{"compound": "Zn₃Ca₃Te₂O₁₂", "space_group": "Ia-3d", "system": "F(O), at the chemical potential limit most favorable to the defect", "method": "r²SCAN with HSE06 band edges", "remark": "further charges may be stable", "formation energy ΔE_f with the Fermi level at the center of the bandgap [eV]": 0.42}
{"compound": "ordered Mg₀.₅Zn₀.₅Se", "space_group": "Pna2₁", "system": "Al(Mg), at the chemical potential limit most favorable to the defect", "method": "r²SCAN+rVV10 with HSE06 band edges", "formation energy ΔE_f with the Fermi level at the center of the bandgap [eV]": -0.25}
{"compound": "ZnErCsSe₃", "space_group": "Cmcm", "system": "Zn(Er), at the chemical potential limit most favorable to the defect", "method": "r²SCAN+rVV10 with HSE06 band edges", "formation energy ΔE_f with the Fermi level at the center of the bandgap [eV]": 0.47}
{"compound": "ZrPdBi₂O₆", "space_group": "C2", "system": "v(Bi), at the chemical potential limit most favorable to the defect", "method": "r²SCAN with HSE06 band edges", "remark": "further charges may be stable", "formation energy ΔE_f with the Fermi level at the center of the bandgap [eV]": 0.47}
{"compound": "CsSbF₄", "space_group": "Pbam", "system": "O(F), 4h site at (0.16, 0.1, 0.5), under the most favorable growth conditions for the defect", "method": "r²SCAN with HSE06 band edges", "formation energy ΔE_f with the Fermi level at the center of the bandgap [eV]": 0.91}
{"compound": "CdZnSe2", "space_group": "I-42d", "system": "Se on Zn's site, in the growth that favours it most", "method": "r²SCAN+rVV10 with HSE06 band edges", "formation energy ΔE_f with the Fermi level at the center of the bandgap [eV]": 1.63}
{"compound": "HgZn2Se3", "space_group": "Cc", "system": "Se vacancy, site 4a at 0.14 0.09 0.4, in the growth that favours it most", "method": "r²SCAN+rVV10 with HSE06 band edges", "formation energy ΔE_f with the Fermi level at the center of the bandgap [eV]": 1.58}
{"compound": "MoSeS", "space_group": "P-6m2", "system": "Re(Mo), Wyckoff 1d, x = 1/3, y = 2/3, z = 0.5, chemical potentials most favourable to this defect", "method": "r²SCAN+rVV10 with HSE06 band edges", "remark": "further charges may be stable", "formation energy ΔE_f with the Fermi level at the center of the bandgap [eV]": 0.15}